Simulation summary

Calculations on a-Ti12.9Nb8.2Ge5.9La5.9O67.1 with r²SCAN (remark: a learned potential made the glass) yield a static k value of 21.992. With r²SCAN, we obtain for a-Al22.9Hf18.7O31.5N26.9 (remark: a learned potential made the glass) a static k value of 15.897. With r²SCAN, we obtain for a-GeAsSe (atomic ratio Ge:As:Se = 8:26:66) (remark: a learned potential made the glass) a static k value of 10.031. Calculations on a-Al21.5Si8.3Ta6.1O64.1 with r²SCAN (remark: a learned potential made the glass) yield a static k value of 8.312.